[r2SCAN with spin–orbit coupling] Sc3NbCo8 (space group R3m, No. 160): orbital moment μL of Nb for spins parallel to the c axis = -0.012 Bohr magnetons, orbital moment per Nb atom (M ∥ a) = -0.015 Bohr magnetons
[r2SCAN with spin–orbit coupling] CaFeRuSi2 (space group I-4m2, No. 119): orbital moment μL of Ru for spins parallel to the c axis = -0.002 Bohr magnetons, orbital moment per Ru atom (M ∥ a) = 0.013 Bohr magnetons
[r2SCAN with spin–orbit coupling] ScMnGa5 (space group P4/mmm, No. 123): orbital moment μL of Sc for spins parallel to the c axis = -0.002 Bohr magnetons, orbital moment per Sc atom (M ∥ a) = -0.003 Bohr magnetons
[r2SCAN with spin–orbit coupling] Ni3VTe2Se2 (space group Cmm2, No. 35): orbital moment μL of V for spins parallel to the c axis = -0.022 Bohr magnetons